At the r2SCAN+rVV10 level, TlCu2Se2 (I4/mmm) shows a net moment per formula unit of 0.00 μB. According to r2SCAN+rVV10, Nb2PN (P-6m2) has a net moment per formula unit of 0.00 μB. According to r²SCAN, CoTc8 (I4/mmm) has a net moment per formula unit of 2.11 μB. At the r²SCAN level, RbScTe2 (R-3m) shows a net moment per formula unit of 0.00 μB. According to r²SCAN, RuAgCsBr3Cl3 (P1) (remark: another spin order may be lower) has a net moment per formula unit of 2.00 μB. According to r²SCAN, Co2N (Pnnm) has a net moment per formula unit of 0.00 μB.